r2SCAN gives monoclinic Dy1 S4 Sc1 Tl2 (space group P2/m) (remark: 4f levels left out) an E_hull of 12 meV/atom, a ρ of 6.25 g/cm³ and a ΔE_f with SOC of -1.619 eV atom⁻¹.
r²SCAN+rVV10 predicts that orthorhombic H1 I11 Nb6 (space group Pccn) has an E_hull of 0.0 meV/atom, a cohesive energy per atom of 3.89 eV atom⁻¹, a ρ of 5.42 g/cm³ and a ΔE_f with SOC of -0.596 eV atom⁻¹.